At the r²SCAN+rVV10 level, COS in R3m, #160 shows a field gradient Vzz (S) of 16.6 ×10²¹ V/m², a field gradient's asymmetry (S) of 0.00, a quadrupole coupling size (S) of 27.9 MHz and a highest NQR line (S) of 13.9 MHz.